formula, space group, theory, result
AgMo3O6(PO4)2, P21/m, r²SCAN+U, elastic constant (C44) 16.2 GPa; elastic constant (C55) 26.8 GPa; elastic constant (C66) 8.3 GPa; elastic constant (C15) 0.5 GPa; elastic constant (C25) -5.6 GPa; elastic constant (C35) -34.7 GPa
C₂₂H₁₆Cd₂N₆O₈, No. 2, r²SCAN+rVV10, elastic constant (C11) 35.4 GPa; elastic constant (C12) 10.9 GPa; elastic constant (C13) 30.6 GPa; elastic constant (C22) 21.0 GPa; elastic constant (C23) 12.1 GPa; elastic constant (C33) 79.5 GPa
InRuF6, R-3, DFT-r2SCAN, elastic constant (C11) 58.2 GPa; elastic constant (C12) 3.6 GPa; elastic constant (C13) 34.1 GPa; elastic constant (C33) 80.7 GPa; elastic constant (C44) 46.4 GPa; elastic constant (C14) -22.6 GPa
Rb₃P₆N₁₁, No. 213, DFT-r2SCAN, elastic constant (C11) 145 GPa; elastic constant (C12) 31.6 GPa; elastic constant (C44) 60.9 GPa
LaPtAlGe, Cmcm, DFT-r2SCAN, elastic constant (C11) 148 GPa; elastic constant (C12) 69.4 GPa; elastic constant (C13) 76.0 GPa; elastic constant (C22) 159 GPa; elastic constant (C23) 104 GPa; elastic constant (C33) 137 GPa
Bi2Ti4O11, C2/c, DFT-r2SCAN, elastic constant (C46) 2.3 GPa
In₂Ga₄Al, No. 65, DFT-r2SCAN, elastic constant (C11) 60.7 GPa; elastic constant (C12) 53.7 GPa; elastic constant (C13) 43.1 GPa; elastic constant (C22) 57.3 GPa; elastic constant (C23) 52.6 GPa; elastic constant (C33) 61.9 GPa
Mg₄GaGe₃, No. 25, DFT-r2SCAN, elastic constant (C44) 11.2 GPa; elastic constant (C55) 14.0 GPa; elastic constant (C66) 20.9 GPa
IrB₃, No. 187, DFT-r2SCAN, elastic constant (C11) 420 GPa; elastic constant (C12) 197 GPa; elastic constant (C13) 221 GPa; elastic constant (C33) 692 GPa; elastic constant (C44) 135 GPa
Mg₃IrCu₂In₃, No. 189, DFT-r2SCAN, elastic constant (C11) 145 GPa; elastic constant (C12) 55.8 GPa; elastic constant (C13) 56.3 GPa; elastic constant (C33) 101 GPa; elastic constant (C44) 28.6 GPa
La₂InRhO₆, No. 14, DFT-r2SCAN, elastic constant (C46) 0.3 GPa
NiCoTe₄, No. 10, r²SCAN+rVV10, elastic constant (C11) 44.2 GPa; elastic constant (C12) 29.1 GPa; elastic constant (C13) 30.9 GPa; elastic constant (C22) 131 GPa; elastic constant (C23) 56.1 GPa; elastic constant (C33) 134 GPa
Ca₂ZnSb₂, No. 36, r²SCAN+rVV10, elastic constant (C44) 19.0 GPa; elastic constant (C55) 34.5 GPa; elastic constant (C66) 40.8 GPa
CaMg5In6, Immm, DFT-r2SCAN, elastic constant (C11) 76.6 GPa; elastic constant (C12) 34.9 GPa; elastic constant (C13) 24.6 GPa; elastic constant (C22) 66.6 GPa; elastic constant (C23) 34.9 GPa; elastic constant (C33) 68.9 GPa
perovskite calcium hafnium sulfide, -, DFT-r2SCAN, elastic constant (C44) 30.4 GPa; elastic constant (C55) 52.7 GPa; elastic constant (C66) 49.0 GPa
TbFe4Al8, I4/mmm, DFT-r2SCAN, elastic constant (C11) 280 GPa; elastic constant (C12) 35.2 GPa; elastic constant (C13) 42.8 GPa; elastic constant (C33) 267 GPa; elastic constant (C44) 71.5 GPa; elastic constant (C66) 78.2 GPa